Simulation summary

formula & space group & case & theory & mean width of the phonons, as a share of their frequency, at 300 K by the Boltzmann equation in r2SCAN+U, with one element's mass changed [%] & share of the lattice thermal conductivity that is tunnelling between modes at 300 K by the Boltzmann equation in r2SCAN+U, with one element's mass changed [%] & share of the heat-carrying phonons' scattering that is by four-phonon collisions at 300 K by the Boltzmann equation in r2SCAN+U, with one element's mass changed [%] & free path beyond which half of the heat is carried at 300 K by the Boltzmann equation in r2SCAN+U, with one element's mass changed [nm] \\
\hline
MgFeCrO4 & Imma, no. 74 & temperature: 300, mass of: Mg, mass: 137.3 & Boltzmann equation in r2SCAN+U, with Mg's mass set to 137.3 & 1.00 & 1.45 & 2.6 & 156.9 \\